| Crystal | Space group | Method | Result |
|---|---|---|---|
| Pt3SSe5 | Cm, no. 8 | rev-vdW-DF2 | cell volume V 364.6 Å³; number of atoms in the cell 18 |
| Ti-W-Co compound TiWCo4 | F-43m, no. 216 | MACE-MPA-0 (machine-learned potential) | unit cell volume (Z = 4) 293.2 Å³ |
| cesium zirconium iodide | Fm-3m, no. 225 | MACE-MPA-0 (machine-learned potential) | unit cell volume 1741 Å³; number of formula units Z 4; volume per atom 48.37 Å³ |
| Pb4SnSeTe4 | I4/mmm, no. 139 | SCAN+rVV10 | unit-cell volume 651.8 Å³; number of formula units Z 2 |